First-principles data

When PtCuBe2 (P21) is calculated with r²SCAN, the magnetic moment is 0.00 μB per formula unit. When ZrAl2 (Cmmm) is calculated with r²SCAN, the net moment is 0.00 μB per formula unit. When MgPd₅In₃Si (R3m, #160) is calculated with GGA-PBEsol, the total magnetic moment is 0.00 μB per formula unit. We ran r²SCAN on VSi3 (Pm-3n) (remark: another spin order may be lower) and found that its magnetic moment is 1.39 μB/formula unit. We ran r²SCANh on Cu₂CdSiSeS₃ (Cm, #8) and found that its net moment is 0.00 μB/formula unit. When Na₂Co(SeO₄)₂·2H₂O (P1̄, #2) is calculated with r²SCAN+U, the magnetic moment is 0.00 μB/formula unit. We ran r²SCAN on YIr₂P₂ (P4/nmm, #129) and found that its total spin moment per formula unit is 0.00 μB. When MnPt2Ni9 (P-3m1) is calculated with GGA-PBEsol (remark: another spin order may be lower), the net moment is 9.19 μB per formula unit.